Within Tersoff (force field), SiGe [P21/m] is found to have a wavenumber of the lowest-lying optical phonon at the Brillouin zone centre (negative if imaginary) of 125.6 1/cm.